DFT results

G₀W₀@r2SCAN run on Sn3Te2Se (P-3m1) finished: narrowing of the bands at the Fermi level by G0W0 from r2SCAN = -10 %, occupied bandwidth by G0W0 from r2SCAN = 8.73 eV, quasiparticle weight Z at the Fermi level by G0W0 from r2SCAN = 0.761